Q: What does r²SCAN+rVV10 give for the Mössbauer hyperfine parameters of 155Gd in Gd₂H₂I₃Cl in P3m1, trigonal?
A: The mean isomer shift δ with respect to a source in SmPd₃ is 0.63 mm/s.

Task: estimate the DFT-r2SCAN result for the 155Gd Mössbauer spectrum of Gd3Ni13B2 in P6/mmm.
Answer: mean isomer shift δ with respect to a source in SmPd₃ 0.22 mm/s